First-principles data

Y4Ir7Ge6 [Im-3m]
functional: r²SCAN
elastic shear modulus: 104 GPa
Young's modulus: 260 GPa
negative ratio of transverse to axial strain: 0.25
ρ_calc: 12.1 g/cm^3
bulk modulus −V(∂P/∂V): 171 GPa
universal elastic anisotropy (AU): 0.05